Computed values

derived from G0W0 with the Bethe-Salpeter equation (from r2SCAN) gives cubic perovskite LiBaH<sub>3</sub> a calculated distance of the optical gap E<sub>opt</sub> from 3.9 eV of 0.17 eV.